With HSE06+D3(BJ), we obtain for In2Te5 (diindium pentatelluride) in C2/m, no. 12 (uniaxial strain ∥ [010]: +0.75%) a calculated E_g (direct) of 1.463 eV, an energy difference ΔE with respect to the unstrained lattice of 0.301 meV per atom and a uniaxial stress (tension positive) of 0.409 GPa.
With DFT-HSE06, we obtain for Sn2CuIn in P4/mmm (remark: without LO-TO splitting) an ω_max(Γ) of 134 cm-1.
With DFT-r2SCAN, we obtain for Li5AsS4Br2 in Amm2, no. 38 an average electron effective mass of 1.40 m_e.
Calculations on ZrTiGe2O8 in Immm, no. 71 (at 10 gigapascals) with DFT-PBEsol yield a cell volume per atom of 10.1 Å3/atom.
With DFT-r2SCAN, we obtain for Ru2RhPt in P4mm, no. 99 a Fermi-level DOS including spin-orbit effects of 1.04 per eV per atom and a cohesive energy per atom with spin-orbit coupling (SOC) of 5.65 eV per atom.
With r2SCAN-L, we obtain for Mo3VTeSSe6 in Pm, no. 6 (remark: doubtful: it includes the strain energy of another functional's geometry) a ΔE_f of -0.69 eV per atom.
Calculations on PrHf3F15 in R3m, no. 160 with DFT-r2SCAN (remark: 4f levels left out) yield an energy above the ground-state hull of 17 meV per atom, a mass density of 5.95 g/cm3 and a formation energy with SOC of -4.123 eV per atom.
Calculations on LaSbS2Br2 in P2_1/c, no. 14 with optB86b-vdW yield a ΔE_f of -1.38 eV per atom.
With DFT-r2SCAN, we obtain for a neutral Bi vacancy in Bi6TeO12 in R-3 (Bi-rich) a ΔE_f of 5.51 eV.
With r2SCAN + SOC, we obtain for BiOF in Pbcm a r²SCAN energy gap with spin-orbit interaction of 3.21 eV. When BiOF (P4/nmm) is measured, the band gap is 3.4 eV.
With r2SCAN+rVV10, we obtain for RbK5Br6 in C2/m, no. 12 an energy above the ground-state hull of 3 meV per atom, an atomization energy per atom of 3.17 eV per atom and a mass density of 2.94 g/cm3.
Calculations on VPd7 in I4/mmm, no. 139 (uniaxial strain ∥ [110]: +1%) with DFT-r2SCAN yield a lowest Γ-point phonon frequency excluding acoustic modes (imaginary reported as negative) of 96.42 cm-1.